DFT results

PBEsol with the coupling to phonons gives tetragonal Nb4N5 in I4/m an electronic heat capacity coefficient γel of 7.54 mJ/(mol K²).
PBEsol with the coupling to phonons predicts that tetragonal LiZn2GeO4 in I-42m has an electronic heat capacity coefficient γel of 4.80 mJ/(mol K²).